First-principles data

crystal  symmetry  functional  remark  result
magnesium manganese arsenide MgMn2As2  #164  r2SCAN  -  hole effective mass in the heaviest direction 1.72 mₑ; separation ΔE between the top valence band and the next lower band at the hole band edge 0.19 eV; minimum energy separation to the next conduction band for states near the CBM 0.08 eV; minimum splitting between the top two valence bands near the VBM 0.10 eV
barium lead sulfide BaPb2S3  #164  r²SCAN+rVV10  -  hole effective mass in the heaviest direction 0.50 mₑ; separation ΔE between the top valence band and the next lower band at the hole band edge 1.19 eV; minimum energy separation to the next conduction band for states near the CBM 1.32 eV; minimum splitting between the top two valence bands near the VBM 0.92 eV; abs(E_c↑ − E_c↓) 0.00 eV; splitting between the spin-up and spin-down valence band maxima 0.00 eV
KLuZnPo3  #63  r²SCAN+rVV10  -  hole effective mass in the heaviest direction 1.47 mₑ; separation ΔE between the top valence band and the next lower band at the hole band edge 0.23 eV; minimum energy separation to the next conduction band for states near the CBM 0.52 eV; minimum splitting between the top two valence bands near the VBM 0.12 eV
Ba4Sb2O  #107  r2SCAN  -  hole effective mass in the heaviest direction 2.83 mₑ; separation ΔE between the top valence band and the next lower band at the hole band edge 0.00 eV; minimum energy separation to the next conduction band for states near the CBM 0.30 eV; minimum splitting between the top two valence bands near the VBM 0.00 eV; abs(E_c↑ − E_c↓) 0.00 eV; splitting between the spin-up and spin-down valence band maxima 0.00 eV
strontium tin nitride SrSnN2  #122  r2SCAN  -  hole effective mass in the heaviest direction 2.60 mₑ; separation ΔE between the top valence band and the next lower band at the hole band edge 0.63 eV; minimum energy separation to the next conduction band for states near the CBM 2.58 eV; minimum splitting between the top two valence bands near the VBM 0.54 eV
magnesium cadmium oxide Mg3CdO4  #65  a calculation of effective masses (r²SCAN on HSE06's structure, without spin-orbit coupling)  or more  hole effective mass in the heaviest direction 50 mₑ
indium gallium selenide InGa3Se4  #160  r²SCAN+rVV10  -  hole effective mass in the heaviest direction 1.57 mₑ; separation ΔE between the top valence band and the next lower band at the hole band edge 1.26 eV; minimum energy separation to the next conduction band for states near the CBM 0.25 eV; minimum splitting between the top two valence bands near the VBM 1.16 eV; mean effective mass m* of the heavier charge carrier 0.35 mₑ
Sn2OS  #129  r²SCAN+rVV10  -  hole effective mass in the heaviest direction 1.57 mₑ; separation ΔE between the top valence band and the next lower band at the hole band edge 1.50 eV; minimum energy separation to the next conduction band for states near the CBM 1.10 eV; minimum splitting between the top two valence bands near the VBM 0.75 eV; average in-plane m_h* 0.78 mₑ
tetragonal AgInSe2  -  r²SCAN+rVV10  -  hole effective mass in the heaviest direction 0.76 mₑ; separation ΔE between the top valence band and the next lower band at the hole band edge 0.18 eV; minimum energy separation to the next conduction band for states near the CBM 2.24 eV; minimum splitting between the top two valence bands near the VBM 0.10 eV
orthorhombic BeSiN2  Pna21  r2SCAN  -  hole effective mass in the heaviest direction 2.64 mₑ; separation ΔE between the top valence band and the next lower band at the hole band edge 0.02 eV; minimum energy separation to the next conduction band for states near the CBM 0.22 eV; minimum splitting between the top two valence bands near the VBM 0.00 eV; abs(E_c↑ − E_c↓) 0.00 eV; splitting between the spin-up and spin-down valence band maxima 0.00 eV
calcium tin oxide CaSn2O5  #63  r2SCAN  or more  hole effective mass in the heaviest direction 50 mₑ
Sr2ZnTeO6  #12  r2SCAN  -  hole effective mass in the heaviest direction 3.43 mₑ; separation ΔE between the top valence band and the next lower band at the hole band edge 0.09 eV; smallest vertical energy difference between the electron band and the next band near the CB edge 3.98 eV; minimum splitting between the top two valence bands near the VBM 0.03 eV; abs(E_c↑ − E_c↓) 0.00 eV; splitting between the spin-up and spin-down valence band maxima 0.00 eV